Computed values

According to MACE-MPA-0 (machine-learned potential), MoO4Sn (space group Cmmm, No. 65) has a volume of the conventional unit cell (12 atoms) of 148.3 Å³.